Simulation summary

Calculations on Co₆WTi in P6̄m2 with PBEsol yield a wavenumber of the lowest-lying optical phonon at the Brillouin zone centre (negative if imaginary) of 133.0 cm^-1, a basal-plane ρe-ph at 300 K of 14.61 μΩ-cm, a ρc (phonon-limited, 300 K) of 10.81 μΩ-cm, an electron-phonon coupling strength λ of 0.203 and an average distance an electron travels between collisions at 300 K of 8.126 nm.
With PBE, we obtain for ZnGd in Pm3̄m a density of 7.88 g/cm³, an energy above the convex hull of competing phases of -63 meV per atom, a cohesive energy per atom of 2.75 eV/atom and a density of states at the Fermi level of 1.05 per eV per atom. When ZnGd (Pm-3m) is measured, the density is 7.923 g/cm³ (CsCl type, powder, 302 K, X-ray diffraction).
With r2SCAN+rVV10, we obtain for LaScSe3 in Pnma (no spin) a ΔHf of -2.19 eV/atom.
Calculations on MnRb₂O₄ in C2/m with r2SCAN+U yield a density of 3.69 g/cm³ and an energy above the convex hull of competing phases of 23 meV per atom.